First-principles data

Calculations on a vacant O site in RbLaW2O8 (C2/m) (4i site at (0.49, 0, 0.65)) with HSE06 yield a transition level ε(2+/+) measured from the VBM of 3.08 eV, a transition level ε(2+/+) measured down from the CBM of 2.12 eV, a transition level ε(+/0) measured from the VBM of 3.35 eV, a donor ionization energy (+/0) of 1.85 eV, an acceptor ionization energy (0/-) of 4.65 eV and a transition level ε(0/-) measured down from the CBM of 0.54 eV.
Calculations on Al at the Ge position in Mg2GeO4 (Pnma) with HSE06 (remark: further charges may be stable) yield an acceptor ionization energy (0/-) of 1.24 eV and a transition level ε(0/-) measured down from the CBM of 4.24 eV.
Calculations on F at the Se position in 1T-ZrSe2 (P-3m1) with r2SCAN+rVV10 with HSE06 band edges (remark: further charges may be stable) yield a transition level ε(+/0) measured from the VBM of 0.96 eV and a donor ionization energy (+/0) of 0.01 eV.
With r2SCAN with HSE06 band edges, we obtain for C at the P position in NaP (P2_12_12_1) (Wyck. 4a, frac. coords. 0.11 0.56 0.53) a transition level ε(+/0) measured from the VBM of 0.45 eV, a donor ionization energy (+/0) of 1.10 eV, an acceptor ionization energy (0/-) of 0.90 eV and a transition level ε(0/-) measured down from the CBM of 0.65 eV.